Computed values

According to GGA-PBEsol, Cu5Bi [#12] has a volume of 14.0 Å³ per atom.